Calculated properties

- CdAg2GeTe4 (I-4, No. 82), light: sun, lifetime: 1, gap: HSE06, bands: hse06: a photovoltaic cell's simulation (drift-diffusion, with HSE06's gap and carriers and r2SCAN's spectrum) η_cell under solar irradiation 2.6 %, open-circuit voltage (VOC) in sunlight 0.13 V, short-circuit current density Jsc normalized to solar irradiance 455 mA/W, FF (solar illumination) 44 %